DFT results

tetragonal K₂AsOF₅ (space group I4mm, tetragonal)
functional: OFR2
unit cell volume (Z = 2): 269.6 Å³

orthorhombic V₂TaMoSi₄ (space group Pmm2, orthorhombic)
functional: HISS
unit cell volume (8 atoms): 110.5 Å³

tetragonal BeCaO₂ (space group I4̄2d, tetragonal)
functional: MACE-MPA-0 (machine-learned potential)
volume of the conventional unit cell (Z = 4): 167.2 Å³
volume per atom: 10.45 Å³

Pt2CoPdSi8 (space group R-3m)
functional: PBE
unit cell volume (hexagonal axes, Z = 3): 553.9 Å³
volume per atom: 15.39 Å³

tetragonal ordered CsBr₀.₈Cl₀.₂ (space group I4/mmm, tetragonal)
functional: r2SCAN+rVV10
unit cell volume: 920.4 Å³
number of atoms in the cell: 20
volume per atom: 46.02 Å³

monoclinic V₂W (space group C2/m, monoclinic)
functional: SevenNet-l3i5 (machine-learned potential)
unit cell volume: 171.6 Å³
number of formula units Z: 4
volume per atom: 14.30 Å³

orthorhombic Ba₅HoNi₃Ag₃ (space group Pmc2₁, orthorhombic)
functional: PBE
cell volume V (Z = 2): 733.7 Å³
volume per atom: 30.57 Å³

double perovskite Cs₂AgInF₆
functional: PBEsol
volume of the conventional unit cell: 732.3 Å³
number of atoms in the cell: 40
volume per atom: 18.31 Å³